DFT results

Compound & Symmetry & Theory & Poisson's ratio (Hill average) & Longitudinal speed of sound in a polycrystal [km/s] & Transverse speed of sound in a polycrystal [km/s] & Elastic Debye temperature [K] \\
\hline
vacancy-ordered double perovskite Rb2PtCl6 & Fm-3m & PBEsol & 0.260 & 2.468 & 1.405 & 155.2 \\